We ran DFT (r2SCAN) on Ta3NbN4O4 (space group P1) and found that its unit-cell volume is 162.1 Å³ and its number of atoms in the cell is 12.
When BaMg₂CuIn (space group I4mm) is calculated with MACE-MPA-0 (machine-learned potential), the unit-cell volume (Z = 2) is 273.5 Å³.
We ran DFT-PBEsol on La₂Ru₄ZnGe₃ (space group P4̄m2) and found that its unit-cell volume (Z = 1) is 181.7 Å³.
When ordered Mg₁.₅Zn₀.₅Ag (space group Cmmm) is calculated with DFT (r2SCAN), the unit-cell volume (12 atoms) is 213.4 Å³.
When Sr₂RuCoSi₂ (space group P4̄m2) is calculated with DFT-PBEsol, the unit-cell volume is 137.5 Å³ and the number of formula units Z is 1.
We ran DFT (r2SCAN) on Pt₁₂Sn₃Pb (space group Im3̄m) and found that its unit-cell volume (Z = 2) is 530.3 Å³.
We ran DFT-PBEsol on Ge₅SiN₈ (space group R3̄m) and found that its unit-cell volume (hexagonal axes) is 405.9 Å³ and its number of formula units Z is 3.
When manganosite (MnO) is calculated with revTPSS, the unit-cell volume is 85.36 Å³, the number of atoms in the cell is 8 and the volume per atom is 10.67 Å³.
We ran hybrid DFT (HSE06) on Li₂MgI₄ (space group P2/m) and found that its unit-cell volume (Z = 1) is 213.7 Å³.
When TiTaMo₂ (space group Fm3̄m) is calculated with DFT (r2SCAN), the unit-cell volume is 260.1 Å³ and the number of atoms in the cell is 16.
When TiCoB₃ (space group Cmcm) is calculated with vdW-DF2, the unit-cell volume (Z = 4) is 171.6 Å³.
When Sn (space group P63/mmc) is calculated with DFT-PBEsol, the unit-cell volume is 278.7 Å³ and the number of atoms in the cell is 8.
We ran DFT (r2SCAN) on TaPbS₂ (space group P6₃/mmc) and found that its unit-cell volume is 174.9 Å³ and its number of formula units Z is 2.
We ran PW91 on B2 NiAl and found that its unit-cell volume (Z = 1) is 24.22 Å³.
When CaLa₂InS (space group P4/mmm) is calculated with DFT-PBEsol, the unit-cell volume is 155.8 Å³, the number of atoms in the cell is 5 and the volume per atom is 31.16 Å³.
We ran DFT-PBE on Hf3N2O3 (space group Cmcm) and found that its unit-cell volume is 450.3 Å³ and its number of formula units Z is 4.
We ran SevenNet-0 (machine-learned potential) on InGa₃Sb₄ (space group Pm3̄m) and found that its unit-cell volume is 205.4 Å³ and its number of formula units Z is 1.
We ran DFT (r2SCAN) on Tl2HgSe4 (space group Cmc21) and found that its unit-cell volume (28 atoms) is 852.9 Å³.
We ran DFT-PBE on zinc blende Si₀.₅Ge₀.₅ and found that its unit-cell volume is 176.8 Å³ and its number of atoms in the cell is 8.
When Ba2InTaO6 (space group P4/mmm) is calculated with DFT-PBEsol, the unit-cell volume is 142.4 Å³ and the number of formula units Z is 1.
We ran DFT-PBEsol on LuNiZn₄ (space group F4̄3m) and found that its unit-cell volume (Z = 4) is 356.2 Å³ and its volume per atom is 14.84 Å³.
When LiBiSnTe₃ (space group P3m1) is calculated with r²SCAN+rVV10, the unit-cell volume is 182.0 Å³ and the number of atoms in the cell is 6.
We ran DFT (r2SCAN) on Ca₃InO (space group Pm3̄m) and found that its unit-cell volume (Z = 1) is 115.0 Å³.
When cubic perovskite BaTiO₃ is calculated with WC, the unit-cell volume is 63.11 Å³, the number of formula units Z is 1 and the volume per atom is 12.62 Å³.